Calculated properties

We ran PBEsol+D3 on a neutral vacant phosphorus site in α-Sr₃P₂O₈ (supercell of 52 atoms) (remark: doubtful) and found that its theoretical largest gap near EF is 1.448 eV.

When AcNi₂Sn₂ (space group P2₁/m) is calculated with r2SCAN, the magnetic moment per atom is 0.0 μB per atom.

When LiTl₂FeCl₆ (space group Fm3̄m) is calculated with r²SCAN+U+rVV10, the theoretical minimum direct band gap is 2.13 eV.

When NiSi2 on Si, type A, Pt first, doped to 3 × 10²⁰ cm⁻³ is calculated with r²SCAN, the depth of the Fermi level in the slab's own bands is 0.00 eV, the log₁₀ ρc (n-type) is -8.97 Ω cm² and the decimal logarithm of the specific contact resistivity ρc on the p-doped semiconductor is -8.77 Ω cm².

When HfZr₄N₅ (space group R3̄m) is calculated with PET-OMat-S (machine-learned potential), the lowest zone-centre optic mode frequency (negative when imaginary) is 86.11 cm⁻¹.

When a sheet of InGaO2 (two layers, turned 180°, O over In) is calculated with PBE+D3(BJ) (remark: doubtful), the DOS near EF (about ±0.2 eV) is 0.109 states/eV per atom.

We ran r²SCAN+rVV10 on thortveitite-type zinc pyrophosphate and found that its volumetric mass density is 4.32 g/cm³, its formation energy with respect to competing phases is -19 meV per atom and its cohesive energy is 4.99 eV per atom. In the lab, Zn2P2O7 (α, C2/c) shows a density of 4.1 g/cm³ (directly measured density).

We ran anisotropic Eliashberg theory in r²SCAN on ZrTaC₂ (space group R3̄m) and found that its Tc within anisotropic Migdal-Eliashberg theory at the r2SCAN level is 4.4 K.

When CsLi₂TaS₄ (space group Ama2) is calculated with r²SCAN+rVV10, the mean atomic volume is 28 Å³ per atom.

We ran optB88-vdW on W₃Nb₂ (space group R3̄m) (lattice parameters set to W₃Mo₂ values) and found that its theoretical electronic band gap is 0.0 eV.

We ran r²SCAN+rVV10 on Cs2SiN2 (space group C2/m) and found that its mean atomic volume is 23 Å³ per atom.

When sodium tungstate (space group Fddd) is calculated with r2SCAN, the volumetric mass density is 4.62 g/cm³, the formation energy with respect to competing phases is 46 meV per atom and the cohesive energy is 5.36 eV per atom.